Mg2SnSi2O8 [#12] by GW (G₀W₀@r2SCAN) => calculated Eg 6.44 eV
amorphous Hf17.3Si12.6Al4.1O66 by r2SCAN meta-GGA (remark: a learned potential made the glass) => DC dielectric constant 11.023
ErIrGa (001) surface [#62], Er-terminated, with Ir beneath by r2SCAN meta-GGA => surface formation energy 1.65 J m⁻²
VNi4Zn3 [#123] by r2SCAN meta-GGA => rigidity modulus 77 GPa, Young's modulus E 202 GPa
SrAl4O7 [C2/c] by r2SCAN meta-GGA => Froehlich coupling parameter of the electron polaron 2.42, Eb (electron polaron) 157 meV, polaron effective mass m*p (electron) 0.70 m₀, αh 7.46, mean longitudinal optical phonon energy 63 meV
CaAg2CuF6 [#14] by r2SCAN meta-GGA => second-order elastic constant C44 19.2 GPa, second-order elastic constant C55 17.3 GPa, second-order elastic constant C66 29.9 GPa, second-order elastic constant C15 -6.4 GPa, second-order elastic constant C25 1.0 GPa, second-order elastic constant C35 -1.9 GPa
HfO2 [Pca21], Si on Hf's site next to Ta on Hf's site by PBE0 (remark: some electrons of Si_Hf–Ta_Hf(-6) may be the host's own; Si_Hf–Ta_Hf(-6) may not be converged; the host may rearrange around Si_Hf–Ta_Hf(-6)) => metastable (−5/−6) charge transition level above the VBM 6.10 eV
P63/mmc MoSe2(0001) on P-3m1 BaMg2Sb2(0001) by r2SCAN+rVV10 => work of separation 0.402 J m⁻², shortest distance across the interface 2.93 Å, interface dipole (ID) 0.0911 eV
CaTiN2 [#59], temp. 300 K by r2SCAN meta-GGA => wavenumber below which modes carry 50% of the heat in a polycrystal with 100 nm grains 170 1/cm, wavenumber below which modes carry 90% of the heat in a polycrystal with 100 nm grains 526 1/cm
La3O3S [#148] by r2SCAN meta-GGA => La root mean square displacement (1D RMSD) at 298 K 0.072 Å, O root mean square displacement (1D RMSD) at 298 K 0.089 Å, S root mean square displacement (1D RMSD) at 298 K 0.085 Å
SrV3Si2 [#10] by r2SCAN meta-GGA => D_calc 4.50 g/cm³, E_hull (compound itself excluded from the hull) 99 meV atom⁻¹, cohesion energy 4.65 eV atom⁻¹, DOS at the Fermi level 0.67 per eV per atom
ordered Mg0.75Zn0.25Po [#215] by r2SCAN+rVV10 shifted to the HSE06 gap => long-wavelength limit of the optical refractive index n∞ 2.66, clamped-ion dielectric permittivity ε(∞) 7.09, n(589 nm) 2.98, direct absorption edge (α = 1 μm⁻¹) 1.50 eV, calculated absorption edge offset above Eg 0.04 eV, direct absorption edge (α = 10 μm⁻¹) 2.62 eV
amorphous Al2O3 by r2SCAN+rVV10 (remark: a learned potential made the glass) => volumetric mass density 3.18 g/cm³
Cu5As2 [Ibam], (110) surface, ending in half a plane of Cu over As and Cu by r2SCAN meta-GGA => surface formation energy 0.73 J m⁻²
Ba8Pt3Au2 [#12] by r2SCAN meta-GGA => DOS at EF 0.51 per eV per atom
YAg5S4 [#71] by r2SCAN + SOC => spin splitting of the valence band 0.00 meV, spin-splitting parameter α of the valence band 0.00 eV Å, spin splitting ΔCB 0.00 meV, coefficient α of the linear-in-k spin splitting in the conduction band 0.00 eV Å